Calculated properties

Calculations on Ba2SiS4 in Ama2, #40 with r2SCAN+rVV10 yield a unit cell volume (28 atoms) of 783.7 Å³.